Computed values

Within r2SCAN meta-GGA, tetragonal Ti3Ag [P4/nmm, tetragonal] is found to have an elastic constant C11 of 185 GPa, an elastic constant C12 of 58.3 GPa, an elastic constant C13 of 92.0 GPa, an elastic constant C33 of 150 GPa, an elastic constant C44 of 62.1 GPa and an elastic constant C66 of 14.2 GPa. tetragonal La2Pd5Ge [I4mm, tetragonal] was studied in r2SCAN meta-GGA, where its electronic DOS at the Fermi energy equals 0.14 per eV per atom. Within r²SCAN + SOC, rhombohedral Mn2PdCuSb2 [R3m, rhombohedral] is found to have a μ_orb of Pd (spins ∥ c) of 0.009 Bohr magnetons, a μ_orb of Cu (spins ∥ c) of 0.007 Bohr magnetons, a μ_orb of Pd (spins ∥ a) of 0.012 Bohr magnetons and a μ_orb of Cu (spins ∥ a) of 0.006 Bohr magnetons. Within DFT (PBEsol), trigonal Sr3OS2 [P-3m1, trigonal] is found to have a volume of 23 Å³/atom. Within r²SCAN+rVV10 with HSE06 band edges, an InGa3N4(010) [wurtzite (11-20)]/hexagonal gallium nitride (11-20) junction is found to have a valence band offset of the film with respect to the substrate of 0.265 eV and a conduction band offset of the film with respect to the substrate of -0.747 eV. Conduction electrons in monoclinic BaGaSbO5 [C2/c, monoclinic] was studied in HSE06 + SOC, where its (PF/τ)_max (300 K) equals 2.4 ×10¹⁰ W/(m K² s), its (PF/τ)_max (600 K) equals 6.6 ×10¹⁰ W/(m K² s) and its (PF/τ)_max (900 K) equals 12 ×10¹⁰ W/(m K² s). Within r2SCAN meta-GGA, AgAu6Ge [P4/mmm] is found to have an imaginary part of the interband dielectric function at 0.5 eV of 136, an imaginary part of the interband dielectric function at 0.75 eV of 93, an imaginary part of the interband dielectric function at 1 eV of 42, an imaginary part of the interband dielectric function at 1.25 eV of 24, an imaginary part of the interband dielectric function at 1.5 eV of 19 and an imaginary part of the interband dielectric function at 2 eV of 13. Holes in the valence band of cubic ordered Ga0.75Al0.25P [P-43m, cubic] was studied in HSE06 + SOC, where its thermoelectric power at room temperature and a carrier density of 1e+18 cm⁻³ equals 530 μV/K, its thermoelectric power at room temperature and a carrier density of 1e+19 cm⁻³ equals 335 μV/K, its thermoelectric power at room temperature and a carrier density of 1e+20 cm⁻³ equals 163 μV/K and its thermoelectric power at room temperature and a carrier density of 1e+21 cm⁻³ equals 47 μV/K. A silicon vacancy defect (VSi) in monoclinic K2Ca6Si4O15 [P2/c, monoclinic] (Wyckoff site 4g, x = 0.22, y = 0.21, z = 0.24) was studied in r²SCAN with HSE06 band edges, where its zero-phonon energy for electron capture at a centre of charge -3 equals 2.93 eV, its lattice reorganization energy λ (e⁻ capture, initial q = -3) equals 1.27 eV, its mean phonon energy Eph for capture of an electron by the -3 charge state equals 56 meV, its Huang–Rhys factor (lower bound) for electron capture in the -3 charge state equals 22.7, its classical energy barrier to non-radiative electron capture by the defect in charge state -3 equals 0.55 eV and its luminescence peak if a centre of charge -3 captures an electron radiatively equals 1.66 eV. Within r²SCAN+D3(BJ), monoclinic C8H6N2S6 [P2_1/c, monoclinic] (at a pressure of 1 GPa) is found to have a theoretical bandgap of 0.5 eV. Within r2SCAN meta-GGA, cubic Zr3In [Pm-3m, cubic] is found to have a ΔSC of 0.069 meV, a London penetration length of 63 nm, a coherence length in the superconducting state of 900 nm, a renormalized Sommerfeld coefficient γ0(1 + λep) of 8.9 mJ/(K² mol of formula units), a N(EF) for both spins of 0.66 per eV per atom and a free-carrier plasma frequency of 3.8 eV. orthorhombic Ca2AlCrO5 [Ima2, orthorhombic] was studied in r²SCAN+U, where its mean net atomic charge of Ca from Bader analysis equals 1.58 e, its mean net atomic charge of Al from Bader analysis equals 2.55 e, its mean net atomic charge of Cr from Bader analysis equals 1.85 e and its mean net atomic charge of O from Bader analysis equals -1.51 e.